r2SCAN predicts that vanadium rhodium germanide (VRhGe) (Pnma, orthorhombic) has a conventional cell volume of 175.1 Å³ and a number of atoms in the cell of 12.

MACE-MPA-0 (machine-learned potential) predicts that Sn3Ge4C3 (Cm) has a conventional cell volume (Z = 2) of 372.0 Å³.

r2SCAN+rVV10 predicts that hafnium vanadium selenide (HfVSe4) (C2/m, monoclinic) has a conventional cell volume of 274.9 Å³ and a number of atoms in the cell of 12.

r2SCAN+rVV10 gives lithium silver chloride (LiAg2Cl6) (P2_1/c, monoclinic) a conventional cell volume of 402.1 Å³ and a number of formula units Z of 2.

r2SCAN predicts that calcium yttrium aluminum oxide (Ca2Y2Al4O11) (Cm, monoclinic) has a conventional cell volume of 412.7 Å³, a number of formula units Z of 2 and a volume per atom of 10.86 Å³.

TM gives TaZr2CN2 (Imm2, orthorhombic) a conventional cell volume (12 atoms) of 140.9 Å³.

SevenNet-0 (machine-learned potential) predicts that hafnium zirconium vanadium nitride (HfZr2VN4) (Pmmm, orthorhombic) has a conventional cell volume (8 atoms) of 91.41 Å³.

TPSS gives Hf4SnC3 (P63/mmc) a conventional cell volume of 238.4 Å³ and a number of atoms in the cell of 16.

r2SCAN+rVV10 predicts that calcium lanthanum nitride (CaLaN) (P4/nmm, tetragonal) has a conventional cell volume of 147.8 Å³, a number of formula units Z of 2 and a volume per atom of 24.63 Å³.

PBEsol predicts that wurtzite cadmium(II) selenide has a conventional cell volume of 115.0 Å³ and a number of formula units Z of 2.

r2SCAN+U predicts that Cs5Fe2(N3)F10 (C2/m, monoclinic) has a conventional cell volume (40 atoms) of 879.2 Å³ and a volume per atom of 21.98 Å³.

PBE gives zirconium hafnium nitride (ZrHfN2) (Pmmn, orthorhombic) a conventional cell volume of 95.47 Å³ and a number of formula units Z of 2.

MACE-MPA-0 (machine-learned potential) predicts that Be2ZnCdSTe3 (C2, monoclinic) has a conventional cell volume of 809.1 Å³ and a number of formula units Z of 4.

r2SCAN gives sodium gallium telluride (NaGaTe2) (Pna2_1, orthorhombic) a conventional cell volume (16 atoms) of 549.1 Å³.

MACE-MPA-0+D3(BJ) (machine-learned potential) predicts that BaGaGeH (P3m1, trigonal) has a conventional cell volume (4 atoms) of 82.83 Å³.

PET-MAD-S 1.6 (machine-learned potential) gives the Ag-Y-Sc compound AgY2Sc (P4/mmm, tetragonal) a conventional cell volume (4 atoms) of 106.5 Å³ and a volume per atom of 26.62 Å³.

r2SCAN+U+rVV10 gives Cs2MnBr2Cl4 (I4/mmm, tetragonal) a conventional cell volume of 538.7 Å³, a number of formula units Z of 2 and a volume per atom of 29.93 Å³.

r2SCAN predicts that lutetium palladium arsenide (LuPd5As) (P4/mmm, tetragonal) has a conventional cell volume of 115.9 Å³, a number of formula units Z of 1 and a volume per atom of 16.55 Å³.

PBE predicts that praseodymium cobalt boride (Pr3Co13B2) (P6/mmm, hexagonal) has a conventional cell volume of 241.2 Å³ and a number of atoms in the cell of 18.

LDA gives Pb2CdSn2S5 (R-3m) a conventional cell volume (hexagonal axes) of 688.7 Å³ and a number of atoms in the cell of 30.

TM predicts that LiNaSO4 (I-4, tetragonal) has a conventional cell volume of 185.5 Å³ and a number of atoms in the cell of 14.

r2SCAN predicts that lutetium uranium oxide (Lu2UO6) (P4_2/mnm, tetragonal) has a conventional cell volume (Z = 2) of 254.5 Å³.

PBEsol predicts that tetragonal rutile vanadium(IV) oxide has a conventional cell volume (Z = 2) of 57.84 Å³.

PBEsol predicts that yttrium gold silicide (YAuSi) (P6_3mc, hexagonal) has a conventional cell volume of 119.7 Å³ and a number of formula units Z of 2.

PBEsol gives the Mn-Rh-Co compound Mn4RhCo3 (I4/mmm, tetragonal) a conventional cell volume (16 atoms) of 187.1 Å³ and a volume per atom of 11.69 Å³.

r2SCAN+rVV10 predicts that BaZnSiS4 (Ama2, orthorhombic) has a conventional cell volume of 689.6 Å³ and a number of atoms in the cell of 28.

r2SCAN gives the Ca-Mg-Zn compound Ca8MgZn5 (Amm2, orthorhombic) a conventional cell volume of 796.8 Å³ and a number of formula units Z of 2.

r2SCAN gives the La-Co-Ga compound LaCo2Ga (R-3m, rhombohedral) a conventional cell volume (hexagonal axes, 12 atoms) of 234.1 Å³.

PBE+D3(BJ) predicts that HfTiAs2Br2 (Pm, monoclinic) has a conventional cell volume of 141.5 Å³, a number of formula units Z of 1 and a volume per atom of 23.59 Å³.

PBEsol gives SiC (P3m1) a conventional cell volume (Z = 6) of 127.1 Å³.

SevenNet-0+D3(BJ) (machine-learned potential) predicts that Sr2Ca2PBiO (I4mm) has a conventional cell volume of 361.6 Å³ and a number of formula units Z of 2.

PBEsol gives Zn5S4Se (Imm2) a conventional cell volume of 396.7 Å³ and a number of formula units Z of 2.